DFT results

Formula	Space group	Theory	Remark	Result
PdCo$_{2}$RhO$_{6}$	R3, rhombohedral	DFT-PBEsol	doubtful	cell volume V (hexagonal axes) 286.4 Å³; number of atoms in the cell 30
Mg2In2O5	R3m	DFT (LDA)	-	cell volume V (hexagonal axes) 345.7 Å³; number of formula units Z 3; volume per atom 12.80 Å³